Calculated properties

We ran DFT (r2SCAN) on Al4Ge2Mg3 (P-62m) and found that its E_hull is 106 meV atom⁻¹, its cohesion energy is 3.10 eV per atom, its D(EF) is 0.33 per eV per atom, its unrenormalized Sommerfeld coefficient γ0 is 7.11 mJ/(mol K²) and its theoretical density is 3.26 g/cm3.
We ran DFT (r2SCAN) on Heusler Fe2GeV and found that its E_hull is 62 meV atom⁻¹, its cohesion energy is 4.61 eV per atom, its D(EF) is 0.34 per eV per atom, its unrenormalized Sommerfeld coefficient γ0 is 3.20 mJ/(mol K²) and its theoretical density is 8.22 g/cm3.
We ran DFT (r2SCAN) on Ga2Mg6Pd (P-62m) and found that its E_hull is 3 meV atom⁻¹, its cohesion energy is 2.52 eV per atom, its D(EF) is 0.37 per eV per atom, its unrenormalized Sommerfeld coefficient γ0 is 7.83 mJ/(mol K²) and its theoretical density is 3.79 g/cm3.
When GaP2Pd7Te2 (I4/mmm) is calculated with DFT (r2SCAN), the E_hull is 48 meV atom⁻¹, the cohesion energy is 4.03 eV per atom, the D(EF) is 0.27 per eV per atom, the unrenormalized Sommerfeld coefficient γ0 is 7.6 mJ/(mol K²), the theoretical density is 8.68 g/cm3 and the formation enthalpy with spin-orbit coupling is -0.456 eV per atom.
When Al3CuHf3Si2 (P-62m) is calculated with DFT (r2SCAN), the E_hull is 42 meV atom⁻¹, the cohesion energy is 5.36 eV per atom, the D(EF) is 0.20 per eV per atom, the unrenormalized Sommerfeld coefficient γ0 is 4.14 mJ/(mol K²), the theoretical density is 8.44 g/cm3 and the formation enthalpy with spin-orbit coupling is -0.574 eV per atom.
When FeMoNbTa (F-43m) is calculated with DFT (r2SCAN), the E_hull is 79 meV atom⁻¹, the cohesion energy is 6.21 eV per atom, the D(EF) is 0.48 per eV per atom, the unrenormalized Sommerfeld coefficient γ0 is 4.52 mJ/(mol K²), the theoretical density is 11.37 g/cm3 and the formation enthalpy with spin-orbit coupling is -0.045 eV per atom.
We ran r2SCAN+rVV10 on Bi3CLa6 (P21/c) and found that its E_hull is 81 meV atom⁻¹, its cohesion energy is 4.87 eV per atom, its D(EF) is 0.58 per eV per atom, its unrenormalized Sommerfeld coefficient γ0 is 13.7 mJ/(mol K²), its theoretical density is 7.45 g/cm3 and its formation enthalpy with spin-orbit coupling is -0.790 eV per atom.
We ran DFT (r2SCAN) on CrRh2Sn (I4/mmm) and found that its E_hull is 0.0 meV atom⁻¹, its cohesion energy is 4.82 eV per atom, its D(EF) is 0.53 per eV per atom, its unrenormalized Sommerfeld coefficient γ0 is 5.00 mJ/(mol K²), its theoretical density is 10.33 g/cm3 and its formation enthalpy with spin-orbit coupling is -0.410 eV per atom.
We ran DFT (r2SCAN) on NiSc4Te (Pnma) and found that its E_hull is 13 meV atom⁻¹, its cohesion energy is 4.47 eV per atom, its D(EF) is 0.89 per eV per atom, its unrenormalized Sommerfeld coefficient γ0 is 12.54 mJ/(mol K²), its theoretical density is 4.81 g/cm3 and its formation enthalpy with spin-orbit coupling is -0.625 eV per atom.
We ran DFT (r2SCAN) on Mg3PtRh2 (P-3m1) and found that its E_hull is 0.0 meV atom⁻¹, its cohesion energy is 4.26 eV per atom, its D(EF) is 0.38 per eV per atom, its unrenormalized Sommerfeld coefficient γ0 is 5.40 mJ/(mol K²), its theoretical density is 8.80 g/cm3 and its formation enthalpy with spin-orbit coupling is -0.633 eV per atom.
When Au3Mg2Y (P-3m1) is calculated with DFT (r2SCAN), the E_hull is 19 meV atom⁻¹, the cohesion energy is 3.70 eV per atom, the D(EF) is 0.41 per eV per atom, the unrenormalized Sommerfeld coefficient γ0 is 5.82 mJ/(mol K²), the theoretical density is 10.21 g/cm3 and the formation enthalpy with spin-orbit coupling is -0.747 eV per atom.
We ran DFT (r2SCAN) on GeNi3P (Cm) and found that its E_hull is 88 meV atom⁻¹, its cohesion energy is 4.58 eV per atom, its D(EF) is 0.49 per eV per atom, its unrenormalized Sommerfeld coefficient γ0 is 5.75 mJ/(mol K²) and its theoretical density is 7.70 g/cm3.